Q: What does MACE-MPA-0 (machine-learned potential) give for Mg<sub>3</sub>P<sub>2</sub> [P-3m1]?
A: The unit cell volume is 97.92 Å³ and the number of atoms in the cell is 5.

Q: What does DFT (PBEsol) give for La5IrGa2 [Pbam]?
A: The unit cell volume is 451.9 Å³, the number of atoms in the cell is 16 and the volume per atom is 28.24 Å³.

Task: estimate the DFT (PBEsol) result for GeSn [P-3m1].
Answer: unit cell volume (4 atoms) 114.4 Å³ and volume per atom 28.61 Å³

Task: estimate the MACE-MPA-0+D3(BJ) (machine-learned potential) result for C<sub>12</sub>H<sub>4</sub>I<sub>4</sub>O<sub>2</sub>S<sub>4</sub> [P-1] (remark: doubtful: it relaxed to a cell whose proportions differ from the given one's by over 8%).
Answer: unit cell volume 452.2 Å³, number of atoms in the cell 26 and volume per atom 17.39 Å³

Q: What does PET-OMAD-S (machine-learned potential) give for 4H-CSi?
A: The unit cell volume (Z = 4) is 82.81 Å³.

Task: estimate the vdW-DF2 result for MgTe<sub>2</sub>Zr [P6<sub>3</sub>/mmc].
Answer: unit cell volume (8 atoms) 226.3 Å³ and volume per atom 28.28 Å³

Task: estimate the PET-MAD-S 1.6 (machine-learned potential) result for CsTe<sub>4</sub>TlY<sub>2</sub> [P-6m2].
Answer: unit cell volume 298.1 Å³, number of atoms in the cell 8 and volume per atom 37.26 Å³

Task: estimate the DFT (PBE) result for CoCu<sub>2</sub>Ni [Pmm2].
Answer: unit cell volume (Z = 1) 45.94 Å³ and volume per atom 11.48 Å³

Task: estimate the DFT (r2SCAN) result for AlCaPtSr [R3m].
Answer: unit cell volume (hexagonal axes) 380.3 Å³ and number of formula units Z 3

Q: What does DFT (r2SCAN) give for Al<sub>3</sub>Ge<sub>2</sub>Sr [P-6m2]?
A: The unit cell volume (6 atoms) is 139.1 Å³.

Q: What does DFT (PBEsol) give for VTa4MoC6 [P-3m1]?
A: The unit cell volume is 125.6 Å³ and the number of formula units Z is 1.

Task: estimate the rev-vdW-DF2 result for Mo2SSeTe2 [P3m1, #156].
Answer: unit cell volume 132.1 Å³, number of formula units Z 1 and volume per atom 22.01 Å³

Task: estimate the DFT (r2SCAN) result for CmZnAl<sub>3</sub> [I4mm].
Answer: unit cell volume 191.0 Å³ and number of atoms in the cell 10

Task: estimate the PET-MAD-S 1.6 (machine-learned potential) result for AlBN<sub>2</sub> [R3m].
Answer: unit cell volume (hexagonal axes, 24 atoms) 195.2 Å³

Q: What does DFT (PBE) give for GeLaSn [I-4m2]?
A: The unit cell volume is 333.7 Å³ and the number of atoms in the cell is 12.

Task: estimate the HSE06+D3 result for AgSb4Te7 [P-3m1].
Answer: unit cell volume 345.4 Å³ and number of formula units Z 1

Q: What does r²SCAN+U give for double perovskite Ca2FeMoO6?
A: The unit cell volume is 233.6 Å³, the number of atoms in the cell is 20 and the volume per atom is 11.68 Å³.

Q: What does DFT (PBEsol) give for alpha-quartz GeO<sub>2</sub> [P3<sub>1</sub>21]?
A: The unit cell volume (Z = 3) is 122.5 Å³.

Task: estimate the hybrid DFT (HSE06) result for KNaNi<sub>2</sub>O<sub>4</sub> [C2/m].
Answer: unit cell volume 171.7 Å³ and number of formula units Z 2

Task: estimate the r²SCAN+U+rVV10 result for CaF<sub>5</sub>Fe [C2/c].
Answer: unit cell volume 401.0 Å³, number of formula units Z 4 and volume per atom 14.32 Å³

Task: estimate the MACE-MPA-0 (machine-learned potential) result for GeMo<sub>2</sub>Si<sub>7</sub>W<sub>2</sub> [Pm].
Answer: unit cell volume (12 atoms) 164.6 Å³

Task: estimate the MACE-MPA-0+D3(BJ) (machine-learned potential) result for trigonal Te (remark: doubtful: it relaxed to a cell whose proportions differ from the given one's by over 8%).
Answer: unit cell volume 92.47 Å³ and number of atoms in the cell 3

Task: estimate the DFT (PBEsol) result for Ru<sub>3</sub>V<sub>5</sub> [P4/mmm].
Answer: unit cell volume (Z = 1) 104.0 Å³ and volume per atom 13.00 Å³

Q: What does DFT (PBEsol) give for Pb<sub>4</sub>STe<sub>3</sub> [C2/m]?
A: The unit cell volume is 500.5 Å³ and the number of formula units Z is 2.